crystal  space group  system  method  work function φ [eV]
(0001) ZrMoP surface  P-62m  Zr3P termination above Mo3P2  r²SCAN  3.62